Simulation summary

Task: estimate the r2SCAN result for a neutral Zr-site vacancy in Ga2Nb3ZrC2 (P3m1, trigonal) (at the Zr-rich extreme).
Answer: unrelaxed formation energy 4.59 eV and change of net moment 0.0 μB